Calculated properties

compound, space group, functional, result
PbAmF7, P21, r2SCAN, unit cell volume (Z = 2) 302.9 Å³; volume per atom 16.83 Å³
disodium oxide (Na2O), "P-3m1, trigonal", B3PW91, unit cell volume 61.67 Å³; number of atoms in the cell 3
Ge1 O8 Si1 Zr2, "Cmm2, orthorhombic", rigid-ion Morse (force field), unit cell volume 258.8 Å³; number of formula units Z 2
lithium iron arsenide (LiFeAs), "P4/nmm, tetragonal", MACE-MPA-0 (machine-learned potential), unit cell volume (6 atoms) 86.10 Å³; volume per atom 14.35 Å³
F6 Nb1 Zn1, "Fm-3m, cubic", PET-MAD-S 1.6 (machine-learned potential), unit cell volume 508.4 Å³; number of formula units Z 4
Bi1 Cl2 Cu1 Se1, "Pnma, orthorhombic", r²SCAN+rVV10, unit cell volume 457.4 Å³; number of atoms in the cell 20
Ir2 Mg1 Sb2 Sc2, "P-4m2, tetragonal", r2SCAN, unit cell volume (Z = 1) 133.3 Å³
Cl2 I1 Rb1 Sn1, "Pnma, orthorhombic", r²SCAN+rVV10, unit cell volume 682.2 Å³; number of atoms in the cell 20
Cu1 O2 Zn1, "P42/mmc, tetragonal", r2SCAN, unit cell volume (Z = 2) 91.04 Å³
Al3 Ni12 Sb1, "P4/mmm, tetragonal", r2SCAN, unit cell volume 181.8 Å³; number of atoms in the cell 16; volume per atom 11.36 Å³
silver dicyanamide (AgC2N3), "P3121, trigonal", r²SCAN+rVV10, unit cell volume (18 atoms) 240.3 Å³; volume per atom 13.35 Å³
chalcopyrite CuAlS2, I-42d, WC, unit cell volume 291.0 Å³; number of atoms in the cell 16
Ag1 Br4 Ca1 Na1, "Imma, orthorhombic", r²SCAN+rVV10, unit cell volume 836.1 Å³; number of formula units Z 4
Lu3 Mg1 O1, "Pm-3m, cubic", r2SCAN, unit cell volume 102.7 Å³; number of formula units Z 1
Ge2 Y3, "P4/mbm, tetragonal", PET-OMat-S (machine-learned potential), unit cell volume (10 atoms) 246.3 Å³
TiNiIrSn, I-4m2, SevenNet-0 (machine-learned potential), unit cell volume 122.8 Å³; number of formula units Z 2
Ca1 S2 Se3 Sn4, "Cm, monoclinic", r2SCAN, unit cell volume (20 atoms) 528.5 Å³; volume per atom 26.42 Å³
coronene (C24H12), -, PET-OMAD-S+D3(BJ) (machine-learned potential), unit cell volume (72 atoms) 656.9 Å³; volume per atom 9.124 Å³
AgC5O3NH4S, "C2, monoclinic", r²SCAN+rVV10, unit cell volume (Z = 4) 626.4 Å³
Br1 F6 Rb2 Te1, "Fm-3m, cubic", optB88-vdW, unit cell volume 942.5 Å³; number of atoms in the cell 40; volume per atom 23.56 Å³
CaF2-type chromium dioxide, -, PBEsol, unit cell volume 100.8 Å³; number of atoms in the cell 12
F6 In2 Li1, "P321, trigonal", r2SCAN, unit cell volume (Z = 1) 124.9 Å³; volume per atom 13.87 Å³
MnRuSn, Cmcm, r2SCAN, unit cell volume 199.8 Å³; number of formula units Z 4
LaPd2Al, R-3m, MS2, "unit cell volume (hexagonal axes, Z = 3) 245.9 Å³"